{"compound": "C18H15Cl6NO5", "space_group": "P1", "method": "r2SCAN+rVV10", "unit-cell volume (45 atoms) [Å³]": 507.1}
{"compound": "infinite-layer SrCuO2", "method": "LAK", "cell volume V (Z = 1) [Å³]": 54.72}
{"compound": "Ba4Bi5As2", "space_group": "P2/m", "method": "r2SCAN+rVV10", "unit cell volume (Z = 1) [Å³]": 387.3}
{"compound": "Rh4Cu", "space_group": "I4/m", "method": "r2SCAN+SOC", "cell volume V (Z = 2) [Å³]": 133.6}
{"compound": "Ac2AuAl", "space_group": "Fm-3m", "method": "r2SCAN", "volume of the conventional unit cell (16 atoms) [Å³]": 496.0, "volume per atom [Å³]": 31.00}
{"compound": "S", "space_group": "P3_121", "method": "PBE", "remark": "doubtful: it relaxed to a cell whose proportions differ from the given one's by over 8%", "cell volume (3 atoms) [Å³]": 99.22, "volume per atom [Å³]": 33.07}
{"compound": "FeNiSe2", "space_group": "P-3m1", "method": "MACE-MPA-0 (machine-learned potential)", "unit-cell volume [Å³]": 63.24, "number of formula units Z": 1, "volume per atom [Å³]": 15.81}
{"compound": "Mn7V5O16", "space_group": "P2_1/c", "method": "r2SCAN+U", "volume of the conventional unit cell (56 atoms) [Å³]": 625.5, "volume per atom [Å³]": 11.17}
{"compound": "GeSnC2", "space_group": "R3m", "method": "PBE", "unit cell volume (hexagonal axes) [Å³]": 178.1, "number of atoms in the cell": 12}
{"compound": "fluorite-type BaBr2", "method": "revPBE0", "volume of the conventional unit cell (12 atoms) [Å³]": 476.3}
{"compound": "CuZr", "space_group": "Cm", "method": "EAM (force field)", "remark": "doubtful: it relaxed to a cell whose proportions differ from the given one's by over 8%", "volume of the conventional unit cell (16 atoms) [Å³]": 291.0}
{"compound": "La3Rh3Ga2", "space_group": "Cmcm", "method": "r2SCAN", "volume of the conventional unit cell [Å³]": 710.4, "number of formula units Z": 4}
{"compound": "Li2VNbO6", "space_group": "Fm-3m", "method": "r2SCAN", "cell volume [Å³]": 442.4, "number of atoms in the cell": 40}
{"compound": "Co20Al3B6", "space_group": "Fm-3m", "method": "r2SCAN", "conventional cell volume (Z = 4) [Å³]": 1124}
{"compound": "AgCuTi", "space_group": "P3m1", "method": "EAM (force field)", "conventional cell volume (3 atoms) [Å³]": 48.18}
{"compound": "Na2InGaTe4", "space_group": "I-42m", "method": "PBEsol", "conventional cell volume (16 atoms) [Å³]": 569.8}